When Cs4LaAc3Te8 (R-3m) is calculated with r2SCAN+rVV10, the E_form is -1.77 eV per atom. We ran r2SCAN on BiPt₄Sb₃Sc₄ (P4̄3m) and found that its E_form is -1.24 eV per atom.